DFT results

r2SCAN meta-GGA run on Pb2(VO)3(SeO3)5 in Pnma finished: calculated bandgap = 1.8 eV; vs lab value: Pb2(VO)3(SeO3)5 (orthorhombic): band gap = 3.14 eV
r²SCAN+U run on Ba2CoF6 in Cmce finished: calculated bandgap = 4.1 eV
HSE06 hybrid DFT run on Cu2GaAlSe4(1 0 1) in I-4, top layer Se, then Ga, Se and Al, from the bulk band edges finished: surface electron affinity = 4.0 eV
r²SCAN+rVV10 run on La4PNSe2 in P2/m finished: electron occupation of the 5d subshell per lanthanum atom = 1.8, occupied La 5d band center relative to the Fermi level = -2.77 eV, electron occupation of the 4f subshell per lanthanum atom = 0.2, occupied La 4f band center relative to the Fermi level = -2.38 eV, electron occupation of the 3p subshell per phosphorus atom = 3.7, occupied P 3p band center relative to the Fermi level = -2.57 eV
r2SCAN meta-GGA run on RbLi4Cu3F12 in Im-3 finished: average partial charge on rubidium by Bader partitioning = 0.90 e, average partial charge on lithium by Bader partitioning = 0.92 e, average partial charge on copper by Bader partitioning = 1.45 e, average partial charge on fluorine by Bader partitioning = -0.74 e
r²SCAN+rVV10 run on Sr2CaAsN in P4/mmm finished: calculated bandgap = 0.6 eV
HSE06 hybrid DFT run on K3Ce2InS6 in C2/m finished: calculated bandgap = 2.5 eV
r²SCAN+U run on Cu3ZnFe4O12 in Im-3 finished: αs (opaque sample) = 68 %, T_vis of a 10 nm film = 56 %, average interband ε₂ between 800 and 2500 nm = 11
r2SCAN meta-GGA run on MgGeF6 in Fm-3m finished: conduction-band effective mass = 0.61 mₑ
r²SCAN+SOC run on LaCrWO6 in P-31c finished: MCA constant = 0.059 MJ/m³, MAE = 0.044 meV per magnetic atom, total spin magnetisation (μ₀M_spin) = 0.29 T
r²SCAN with HSE06's shift run on amorphous Sn7Se74S19 (remark: a learned potential made the glass; this method failed a lab check: Tauc gap, between like materials) finished: calculated Tauc band gap = 1.508 eV
r²SCAN+rVV10 run on Ba2GeSbAs in P21/m finished: PDOS(EF) of barium 5d orbitals per eV per atom of Ba = 0.054, PDOS(EF) of germanium 4s orbitals per eV per atom of Ge = 0.038, PDOS(EF) of germanium 4p orbitals per eV per atom of Ge = 0.092, PDOS(EF) of antimony 5s orbitals per eV per atom of Sb = 0.011, PDOS(EF) of antimony 5p orbitals per eV per atom of Sb = 0.17, PDOS(EF) of arsenic 4s orbitals per eV per atom of As = 0.001